Calculated properties

With DFT (PBEsol), we obtain for AlB2-type magnesium diboride (P6/mmm, #191) a resistivity times mean free path, ρλ (along c) of 10.59 10⁻¹⁶ Ω m².
Calculations on RhIn (P6_3/mmc, #194) (using the PdIn cell parameters) with DFT (r2SCAN) yield a resistivity times mean free path, ρλ (along c) of 19.77 10⁻¹⁶ Ω m².
With DFT (r2SCAN), we obtain for Ru5Ni (P-6m2, #187) (using the Ru5Pt cell parameters) a resistivity times mean free path, ρλ (along c) of 7.892 10⁻¹⁶ Ω m².
Calculations on Zn2GaAl2 (P-3m1) with DFT (PBEsol) yield a resistivity times mean free path, ρλ (along c) of 6.143 10⁻¹⁶ Ω m².
With DFT (r2SCAN), we obtain for SrAgGaGe2 (I-4m2, #119) a resistivity times mean free path, ρλ (along c) of 34.97 10⁻¹⁶ Ω m².